Computed values

[PET-MAD-S 1.6 (machine-learned potential)] GaAlPSb [Pmm2]: volume of the conventional unit cell = 98.03 Å³, number of formula units Z = 1
[r2SCAN] wurtzite silicon carbide: cell volume V (Z = 2) = 41.35 Å³